{"formula": "TiVF6", "sg": "Fm-3m", "case": "(110) surface, ending in 2 F over TiVF2, from the bulk band edges", "xc": "r²SCAN+U", "surface ionization energy [eV]": 5.43}